DFT results

Formula	Symmetry	Method	Result
tausonite (strontium titanium oxide)	-	r2SCAN	volume of the unit cell (5 atoms) 59.94 Å³
AcCuTeO6	P312	r2SCAN	volume of the unit cell (Z = 1) 125.2 Å³
YTi₂Al₄	I4/mmm	mBEEF	volume of the unit cell 254.8 Å³; number of formula units Z 2; volume per atom 18.20 Å³
HfHg₂B	P3̄m1	r2SCAN	volume of the unit cell (Z = 2) 140.0 Å³; volume per atom 17.50 Å³
Cs₂MgCd₂Te₄	Ibam	r2SCAN+rVV10	volume of the unit cell 1355 Å³; number of atoms in the cell 36
LiLuRhSb	Imm2	PBE0+SOC	volume of the unit cell (8 atoms) 138.7 Å³
Sc₂GaAlO₆	R3	PBEsol	volume of the unit cell (hexagonal axes) 306.1 Å³; number of formula units Z 3; volume per atom 10.20 Å³
NbRuSi	Ima2	PBE	volume of the unit cell 533.9 Å³; number of atoms in the cell 36; volume per atom 14.83 Å³
MgCdTe₂	Amm2	r2SCAN+rVV10	volume of the unit cell 543.5 Å³; number of formula units Z 4
K₂AgAlAs₂	Ibam	HSE06	volume of the unit cell 611.3 Å³; number of atoms in the cell 24
TiMnRhGe	F4̄3m	PBEsol	volume of the unit cell (Z = 4) 206.5 Å³
Ag₄SbS₄	Cmcm	r2SCAN	volume of the unit cell (Z = 4) 829.4 Å³; volume per atom 23.04 Å³
LiZrRhSn	F4̄3m	MS2	volume of the unit cell 264.4 Å³; number of atoms in the cell 16; volume per atom 16.53 Å³
scheelite-type yttrium orthovanadate	-	HSEsol	volume of the unit cell (24 atoms) 274.6 Å³
BaAu2SiS2Se2	P21212	HSE06	volume of the unit cell (Z = 2) 425.1 Å³
GaAlBP3	P3m1	PBE	volume of the unit cell 212.8 Å³; number of formula units Z 2
GeAs	R3m	r2SCAN	volume of the unit cell (hexagonal axes, 12 atoms) 303.6 Å³
TiNb2MoS8	Imm2	r2SCAN+D3(BJ)	volume of the unit cell 455.3 Å³; number of atoms in the cell 24
NaMoTl2F6	Fm-3m	r2SCAN+rVV10	volume of the unit cell (Z = 4) 621.4 Å³
CdZnSSe	P3m1	LDA	volume of the unit cell 90.31 Å³; number of formula units Z 1
PbCdSeTe	Amm2	PBEsol	volume of the unit cell 229.3 Å³; number of formula units Z 2
Ge₄RuP₄	P1	HSE06	volume of the unit cell (9 atoms) 162.0 Å³
PbSnTe₂	P4/mmm	r2SCAN	volume of the unit cell (4 atoms) 134.7 Å³; volume per atom 33.68 Å³
CrIr₅P	P4/mmm	r2SCAN	volume of the unit cell 98.28 Å³; number of formula units Z 1